Computed values

formula  symmetry  case  method  result
monoclinic F₅SrTl  C2/c, #15  -  r²SCAN  convex hull distance ΔE_hull 0.0 meV per atom; cohesive energy per atom 4.18 eV atom⁻¹; calculated density 6.85 g/cm³; formation energy with SOC -2.983 eV atom⁻¹
La3SbN2  Pmmn  -  r²SCAN  Sb 5p orbital occupancy per atom 3.9; mean energy of the filled antimony 5p states measured from the valence band edge -1.65 eV; N 2p orbital occupancy per atom 3.9; mean energy of the filled nitrogen 2p states measured from the valence band edge -2.31 eV
orthorhombic CaP₂Sr₂  Ibam, #72  substitutional Cr impurity at the Ca site (Cr_Ca)  HSE06  double donor level (+1/+2) above Ev 0.02 eV; double donor level (+1/+2) below Ec 1.94 eV; donor level (0/+1) above Ev 0.53 eV; donor level (0/+1) below Ec 1.43 eV; acceptor level (-1/0) above Ev 1.13 eV; acceptor level (-1/0) below Ec 0.83 eV
CdSiPBi  I212121  -1.2% uniaxial strain along [010]  PBEsol  calculated electronic band gap 0.0 eV
orthorhombic FePTa  Pnma, #62  electron carriers  HSE06 + SOC  maximum PF/τ at 300 K 0.17 ×10¹⁰ W/(m K² s); maximum PF/τ at 600 K 0.57 ×10¹⁰ W/(m K² s); maximum PF/τ at 900 K 0.92 ×10¹⁰ W/(m K² s)
orthorhombic Ge₂Pd  Pnnm, #58  -  GAM  average volume per atom 19 Å^3/atom
tetragonal CoRh₄TiZn₂  P4/mmm, #123  -  r²SCAN  average volume per atom 13 Å^3/atom
tetragonal F₃Li₃NiO  P4/mmm, #123  -  r2SCAN+U  total magnetic moment per atom 0.0 μB per atom